Task: estimate the LDA result for ZrTiC2 [C2/m].
Answer: unit-cell volume 177.4 Å³, number of atoms in the cell 16 and volume per atom 11.09 Å³

Q: What does SevenNet-0 (machine-learned potential) give for Na₂YTe₂F [No. 65]?
A: The unit-cell volume is 351.8 Å³ and the number of formula units Z is 2.

Q: What does PBEsol give for IrCo [No. 141]?
A: The unit-cell volume is 97.29 Å³ and the number of atoms in the cell is 8.

Q: What does r2SCAN give for Hf₄ZrN₅ [No. 87]?
A: The unit-cell volume (20 atoms) is 233.6 Å³.

Task: estimate the r²SCAN+rVV10 result for Ca₅SnCl₁₂ [No. 12].
Answer: unit-cell volume 998.3 Å³ and number of formula units Z 2

Q: What does HSE03 give for MgAuCuSn [F-43m]?
A: The unit-cell volume (Z = 4) is 288.5 Å³.

Task: estimate the r2SCAN result for KAcF4 [I41/amd].
Answer: unit-cell volume 438.2 Å³ and number of formula units Z 4

Q: What does SevenNet-0 (machine-learned potential) give for thallium phosphide [No. 221]?
A: The unit-cell volume (2 atoms) is 44.56 Å³ and the volume per atom is 22.28 Å³.

Task: estimate the r²SCAN+rVV10 result for MnTiTe₂ [No. 60].
Answer: unit-cell volume (Z = 4) 378.9 Å³ and volume per atom 23.68 Å³

Task: estimate the r2SCAN result for Al₂AsP [No. 122].
Answer: unit-cell volume (16 atoms) 346.9 Å³

Task: estimate the r²SCAN+rVV10 result for ScNbSb [No. 63].
Answer: unit-cell volume (24 atoms) 523.2 Å³ and volume per atom 21.80 Å³

Task: estimate the r2SCAN result for YCuSb [P-6m2].
Answer: unit-cell volume (21 atoms) 460.7 Å³ and volume per atom 21.94 Å³

Task: estimate the MACE-MPA-0 (machine-learned potential) result for CsCl-type LuMg.
Answer: unit-cell volume 52.02 Å³ and number of formula units Z 1

Task: estimate the SevenNet-0 (machine-learned potential) result for Sr₃Ca₃Co₂CuAl₃ [No. 8].
Answer: unit-cell volume 721.3 Å³ and number of atoms in the cell 24

Task: estimate the r2SCAN result for NaLi₂Cu₂P₂ [No. 186].
Answer: unit-cell volume 221.6 Å³, number of formula units Z 2 and volume per atom 15.83 Å³

Q: What does r2SCAN give for SrCaMgPd₂ [No. 62]?
A: The unit-cell volume (20 atoms) is 488.2 Å³.